PuMnTl2Cl8 (P2/m) by r2SCAN+U+rVV10 -> electron band mass 43.00 mₑ